With DFT-LDA, we obtain for a (100)-oriented surface of YCoGe2 in #63 (6.1 Å thick layer) a density of states within about 0.2 eV of the Fermi energy of 0.803 states/eV per atom.
With r2SCAN meta-GGA, we obtain for Ca3Mg2Ag7 in R-3m an absorption cross section per unit volume of a small sphere in water from 400 to 700 nm of 52 μm²/μm³ and an absorption cross section per unit volume of a small sphere in water from 700 to 1350 nm of 1.8 μm²/μm³.
Calculations on Sc2RuIrGa4 in #38 with r2SCAN meta-GGA yield a density ρ of 8.26 g/cm^3.
Calculations on CaPtSiN in P4/nmm with PET-OMAD-S (machine-learned potential) yield a min. optical phonon freq. at Γ (imag. as negative) of 89.82 cm-1.
Calculations on F-43m GaN(110) on Pa-3 SrN2O6(110) with r2SCAN+rVV10 with HSE06 band edges yield an Ev(GaN) - Ev(SrN2O6) of 2.96 eV and an Ec(GaN) - Ec(SrN2O6) of 0.180 eV.
Calculations on valence-band holes in Sr3MoO6 in #12 with HSE06+SOC yield a maximum power factor divided by relaxation time at 300 K of 14 ×10¹⁰ W/(m K² s), a maximum power factor divided by relaxation time at 600 K of 27 ×10¹⁰ W/(m K² s) and a maximum power factor divided by relaxation time at 900 K of 30 ×10¹⁰ W/(m K² s).
With r2SCAN meta-GGA, we obtain for La2CSe in #166 a Fermi-level density of states of 0.039 per eV per atom.
With r2SCAN meta-GGA, we obtain for Ir2SiO6 in #62 a V/N of 11.0 A^3/atom.
Calculations on PtTeSe/MoSe2 bilayer with r2SCAN+rVV10 with HSE06 band edges yield an Ec(PtTeSe) - Ec(MoSe2) of -0.623 eV.
With r2SCAN meta-GGA, we obtain for Sr2Cu3P4 in Ibam (remark: metallic, and in good metals electrons carry most of the heat) a ratio of bulk to shear moduli (K/G) of 1.66, a longitudinal speed of sound of 5.39 km s⁻¹, a S-wave velocity VS of 3.11 km s⁻¹, a vm of 3.46 km s⁻¹, a Debye temperature of 391 K and a minimum phonon thermal conductivity of 0.93 W/(m·K).
With r2SCAN meta-GGA, we obtain for Nb6FeCo in Pm-3 an average partial charge on niobium by Bader partitioning of 0.36 e, an average partial charge on iron by Bader partitioning of -0.94 e and an average partial charge on cobalt by Bader partitioning of -1.20 e.
With r2SCAN+U, we obtain for CuFe5(PO4)6 in #146 a 11 component of the elastic stiffness tensor in Voigt notation of 250 GPa, a 12 component of the elastic stiffness tensor in Voigt notation of 129 GPa, a 13 component of the elastic stiffness tensor in Voigt notation of 101 GPa, a 33 component of the elastic stiffness tensor in Voigt notation of 216 GPa, a 44 component of the elastic stiffness tensor in Voigt notation of 51.3 GPa and a 14 component of the elastic stiffness tensor in Voigt notation of 4.0 GPa.